According to r²SCAN, monoclinic potassium zirconium fluoride (No. 15) has a highest phonon frequency of 563 cm-1, a highest longitudinal phonon frequency at gamma of 562 cm-1, a mean phonon frequency of 250 cm-1, a Debye temperature of the mean phonon frequency of 479 K, a widest phonon gap of 0 cm-1 and a zero point energy of 46.5 meV/atom.